DFT results

According to r²SCAN, the (10-11) surface of 6H-BaRuO3 [P63/mmc] (ending in BaO over Ru) has an electron work function of 2.65 eV. According to revPBE, PbVO5SeF [Pbca] has an E_form of -1.59 eV/atom. At the r²SCAN level, CaZrN2 [R-3m] shows an rms vibrational amplitude of calcium in the c direction at 298 K of 0.064 Å, a 298 K rms displacement ⟨u_⊥c²⟩^(1/2) of calcium atoms of 0.065 Å, an rms vibrational amplitude of zirconium in the c direction at 298 K of 0.060 Å, a 298 K rms displacement ⟨u_⊥c²⟩^(1/2) of zirconium atoms of 0.060 Å, an rms vibrational amplitude of nitrogen in the c direction at 298 K of 0.065 Å and a 298 K rms displacement ⟨u_⊥c²⟩^(1/2) of nitrogen atoms of 0.067 Å. According to r2SCAN+rVV10, CdHgI2 [R3m] has a computed minimum direct band gap with spin-orbit coupling of 2.29 eV. At the r²SCAN level, La6Ge2RuS14 [P3] shows a bandgap pressure coefficient α_P of 0.2 meV/GPa, a computed bandgap volume deformation potential α_V of -0.01 eV and a bulk modulus B of 62.1 GPa. According to r2SCAN+rVV10, Sc2Sr2Sb2S [I4/mmm] has a D(E_F) with spin-orbit interaction of 0.72 per eV per atom. According to RPA@r2SCAN, BaGeF4 [P4/mmm] (remark: doubtful: it includes the strain energy of another functional's geometry) has an E_form of -2.89 eV/atom. At the r2SCAN with spin–orbit coupling level, holes in HfSrO3 [R-3c] shows a Seebeck coefficient S at T = 600 K and doping concentration 1e+18 cm⁻³ of 844 uV/K, a Seebeck coefficient S at T = 600 K and doping concentration 1e+19 cm⁻³ of 646 uV/K, a Seebeck coefficient S at T = 600 K and doping concentration 1e+20 cm⁻³ of 448 uV/K and a Seebeck coefficient S at T = 600 K and doping concentration 1e+21 cm⁻³ of 254 uV/K. According to MACE-MPA-0 (machine-learned potential), C15 Co2Nb (+3% (001) biaxial strain, out-of-plane dimension fixed) (remark: without LO-TO splitting) has a maximum zone-center phonon frequency (no LO-TO splitting) of 266 cm^-1. At the r²SCAN level, RuTiSr2O6 [I4/m] shows a strontium electric field gradient (V_zz) of -1.02 ×10²¹ V/m², an EFG asymmetry parameter η at the Sr site of 0.00, a size of the Sr NMR quadrupolar coupling C_Q of 7.53 MHz, a highest nuclear quadrupole resonance frequency of strontium of 1.25 MHz, a titanium electric field gradient (V_zz) of 0.20 ×10²¹ V/m² and an EFG asymmetry parameter η at the Ti site of 0.00. According to r²SCAN, Bi2Cu4S5 [R-3m] has a density of states at the Fermi level of 0.37 per eV per atom. At the r2SCAN and r2SCAN+rVV10 level, Te2SeO7 [Pmn21] shows a largest linear electro-optic coefficient of 6.57 pm/V, a (n³r)_max of 52.9 pm/V and a largest electro-optic n³r normalised to the permittivity along the field of 3.49 pm/V.